Compound	Space group	Functional	Result
Co2ZnGa4Si	P2	r2SCAN+rVV10	total magnetic moment per formula unit 0.00 μB
In6SbO12	R-3	r2SCAN	net moment 1.00 μB/formula unit